crystal; space group; theory; interband ε2 (3 eV); interband ε2 (5 eV)
VCrC; P3m1; r²SCAN; 20; 8.6